Simulation summary

[r2SCAN+rVV10] LaGaBr in P-3m1: energy above the convex hull = 0.0 meV per atom, E_coh = 4.42 eV per atom, DOS at EF = 0.13 per eV per atom, unenhanced Sommerfeld coefficient γ = 0.93 mJ/(mol K²), ρ = 5.47 g/cc